r2SCAN+D3(BJ) run on WMoS2Te2 (space group R3m) finished: cell volume V (hexagonal axes) = 387.8 Å³, number of atoms in the cell = 18
optB88-vdW run on triclinic AlInS3Se3Zn3 (space group P1) finished: volume of the unit cell (Z = 1) = 263.0 Å³